DFT results

r2SCAN meta-GGA gives C<sub>4</sub>Si<sub>19</sub> (I-43m, No. 217) a modulus of rigidity of 71 GPa and an elastic modulus of 176 GPa.